Formula, Space group, Method, Real dielectric function ε_1(633 nm), Im(ε) at 633 nm
Au2PdZn, I4/mmm, r2SCAN, -11, 17
In2LaSc2, P4/mbm, r2SCAN, -1.4, 20
InSi2Y2, Pbam, r2SCAN, 2.1, 25
Y2HfAu6, C2/m, r2SCAN, 2.9, 17